Simulation summary

Task: estimate the r2SCAN result for tetragonal Ga<sub>4</sub>N<sub>2</sub>AsSb in P-4m2, #115.
Answer: cell volume (8 atoms) 141.4 Å³

Task: estimate the LDA result for tetragonal TaNbRu<sub>3</sub>Co<sub>3</sub> in P4mm, #99.
Answer: cell volume 102.1 Å³, number of atoms in the cell 8 and volume per atom 12.77 Å³

Q: What does r2SCAN give for orthorhombic Ba<sub>4</sub>Ga<sub>3</sub>Si in Pmm2, #25?
A: The cell volume is 278.7 Å³ and the number of atoms in the cell is 8.

Q: What does r2SCAN+rVV10 give for rhombohedral TlHgSbTe<sub>3</sub> in R-3m, #166?
A: The cell volume (hexagonal axes) is 1229 Å³ and the number of formula units Z is 6.

Task: estimate the PET-MAD-S 1.6 (machine-learned potential) result for WGeSi in P4/nmm.
Answer: cell volume (Z = 2) 85.24 Å³ and volume per atom 14.21 Å³

Task: estimate the LDA result for BaCdPF in P4/nmm.
Answer: cell volume 166.6 Å³ and number of atoms in the cell 8

Task: estimate the PBEsol result for hexagonal YbPd<sub>3</sub>B<sub>2</sub> in P6/mmm, #191.
Answer: cell volume (6 atoms) 79.72 Å³ and volume per atom 13.29 Å³

Q: What does HSE06 give for trigonal Ir<sub>7</sub>Pd<sub>2</sub> in P-31m, #162?
A: The cell volume is 127.1 Å³, the number of atoms in the cell is 9 and the volume per atom is 14.12 Å³.

Q: What does PET-OMAD-S (machine-learned potential) give for monoclinic K<sub>2</sub>MgZnSTe<sub>2</sub> in Cm, #8?
A: The cell volume is 420.7 Å³ and the number of formula units Z is 2.

Q: What does PBEsol give for YCu2O4 in I41/a?
A: The cell volume is 300.2 Å³, the number of atoms in the cell is 28 and the volume per atom is 10.72 Å³.

Task: estimate the PET-MAD-S 1.6 (machine-learned potential) result for Nb2SeS in Cm.
Answer: cell volume 537.8 Å³, number of formula units Z 8 and volume per atom 16.81 Å³

Task: estimate the r2SCAN result for Zr2CuAl5 in Pbam.
Answer: cell volume 265.0 Å³, number of atoms in the cell 16 and volume per atom 16.56 Å³

Task: estimate the LDA result for trigonal MgCd<sub>2</sub>Te<sub>3</sub> in P-3m1, #164.
Answer: cell volume (6 atoms) 154.1 Å³

Task: estimate the PBEsol result for cubic Sr in Fm-3m, #225.
Answer: cell volume 207.3 Å³, number of atoms in the cell 4 and volume per atom 51.83 Å³

Task: estimate the r2SCAN result for orthorhombic TaIr in Pmma, #51.
Answer: cell volume 190.2 Å³, number of atoms in the cell 12 and volume per atom 15.85 Å³

Task: estimate the PBEsol result for orthorhombic perovskite BiInO<sub>3</sub> in Pna2<sub>1</sub>, #33.
Answer: cell volume (Z = 4) 279.7 Å³

Task: estimate the PBE+D3(BJ) result for BiTaSe4 in P-6m2.
Answer: cell volume (Z = 1) 144.9 Å³ and volume per atom 24.16 Å³

Q: What does r2SCAN+rVV10 give for CaSc2S4 in Pnma?
A: The cell volume (Z = 4) is 575.1 Å³ and the volume per atom is 20.54 Å³.

Task: estimate the r2SCAN result for LiB2C2 in Pbcn.
Answer: cell volume 182.2 Å³ and number of atoms in the cell 20

Task: estimate the PBEsol result for tetragonal MnCoNi<sub>6</sub> in P4/mmm, #123.
Answer: cell volume 85.12 Å³ and number of atoms in the cell 8

Task: estimate the r2SCAN result for orthorhombic Zr<sub>2</sub>Cu<sub>2</sub>Al in Cmmm, #65.
Answer: cell volume (10 atoms) 168.6 Å³

Task: estimate the r2SCAN+rVV10 result for rhombohedral SrGaCl<sub>3</sub> in R3c, #161.
Answer: cell volume (hexagonal axes, 30 atoms) 930.9 Å³ and volume per atom 31.03 Å³

Task: estimate the MACE-MPA-0 (machine-learned potential) result for γ-TiCu in P4/nmm.
Answer: cell volume 57.64 Å³ and number of formula units Z 2

Task: estimate the PBEsol result for hexagonal Ti<sub>4</sub>Al<sub>3</sub> in P6/mmm, #191.
Answer: cell volume (Z = 1) 111.3 Å³